{"formula": "monoclinic AsSe2", "sg": "#5", "xc": "r2SCAN with spin–orbit coupling", "undoped Seebeck coefficient (600 K) [μV/K]": 283, "undoped Seebeck coefficient (900 K) [μV/K]": 192}
{"formula": "triclinic Ba3Mo2O2(PO4)4 (010)", "sg": "#2", "case": "outermost layer O, subsurface O and Ba2O2", "xc": "r2SCAN+U", "filled surface states above valence top [eV]": 0.24, "tensile surface stress averaged over directions [N/m]": -0.1}
{"formula": "y-yttrium disilicate", "xc": "DFT (r2SCAN)", "rms displacement at 298 K (Y, a) [Å]": 0.074, "rms displacement at 298 K (Y, b) [Å]": 0.064, "rms displacement at 298 K (Y, c) [Å]": 0.069, "rms displacement at 298 K (Si, a) [Å]": 0.061, "rms displacement at 298 K (Si, b) [Å]": 0.067, "rms displacement at 298 K (Si, c) [Å]": 0.062}
{"formula": "trigonal indium(III) selenide (In2Se3)", "sg": "#164", "xc": "r2SCAN with spin–orbit coupling", "remark": "The undoped crystal's own electrons and holes change the coefficient by 10 μV/K or more up to 10¹⁸ per cm³ at 300 K, up to 10²⁰ at 600 K and up to 10²⁰ at 900 K, and the second set's often at heavier doping and lower temperature too. Those values, of which some even have their sign reversed, hang on the gap, and on giving electrons and holes the same relaxation time. r2SCAN usually makes a gap too narrow. HSE06 gives these bands a gap of 0.60 eV", "undoped Seebeck coefficient (300 K) [μV/K]": -214, "undoped Seebeck coefficient (600 K) [μV/K]": -116, "undoped Seebeck coefficient (900 K) [μV/K]": -91}
{"formula": "triclinic Zn3P2O8", "sg": "#2", "xc": "PBEsol+U", "mean electron mass [m_e]": 0.42}
{"formula": "Ag2CuSbSe4", "sg": "I-42m", "xc": "r2SCAN+rVV10", "states at the Fermi level [per eV per atom]": 0.12}
{"formula": "Ba2SrSeO6", "sg": "Fm-3m", "xc": "derived from diffusion Monte Carlo on cohesion (with LDA's fixed nodes) and from the RPA on formation and cohesion (on r2SCAN's orbitals)", "shortfall of the RPA's cohesive energy [eV per atom]": 0.05}
{"formula": "orthorhombic LiCoN", "sg": "#51", "xc": "DFT (r2SCAN)", "magnetisation [T]": 0.00, "size of the spin polarisation at Fermi level [%]": 0.00, "lead of parallel spins over the best other order [meV per magnetic atom]": -239}
{"formula": "tetragonal Pb4S2SeTe", "sg": "#99", "case": "+1.5% uniaxial strain parallel to [100]", "xc": "rev-vdW-DF2", "volume [Å³/atom]": 31}
{"formula": "Pmmn RuB2(100) on a Fm-3m TiC(100) substrate", "xc": "r2SCAN+rVV10", "work of separation [J/m²]": 3.32, "shortest distance across [Å]": 1.61, "contact potential [eV]": 0.576}
{"formula": "YRh5/SiGe(100) contact", "xc": "DFT (r2SCAN)", "interface energy [J/m²]": -2.67}
{"formula": "Cr6NiRh5", "sg": "Immm", "xc": "DFT (r2SCAN)", "mean Bader basin volume (Cr) [Å³]": 10.5, "mean Bader basin volume (Ni) [Å³]": 12.9, "mean Bader basin volume (Rh) [Å³]": 16.7}
{"formula": "hexagonal La2Si3O9", "sg": "#176", "xc": "DFT (r2SCAN)", "bulk over shear modulus": 1.87, "longitudinal sound speed [km/s]": 4.96, "transverse sound speed [km/s]": 2.77, "mean sound speed [km/s]": 3.09, "Debye temperature [K]": 377, "minimum lattice thermal conductivity [W/(m K)]": 0.98}
{"formula": "orthorhombic CdSnSCl2", "sg": "#63", "xc": "r2SCAN+rVV10", "hole mass (along a) [m_e]": 2.0, "hole mass (along b) [m_e]": 2.0, "hole mass (along c) [m_e]": 3.4}
{"formula": "orthorhombic cadmium aluminate (CdAl2O4)", "sg": "#62", "xc": "optB86b-vdW", "theoretical smallest direct gap [eV]": 2.816}
{"formula": "La7Ni3", "sg": "P63mc", "xc": "DFT (r2SCAN)", "rms displacement at 298 K (La, c) [Å]": 0.142, "rms displacement at 298 K (La, perpendicular to c) [Å]": 0.151, "rms displacement at 298 K (Ni, c) [Å]": 0.168, "rms displacement at 298 K (Ni, perpendicular to c) [Å]": 0.152}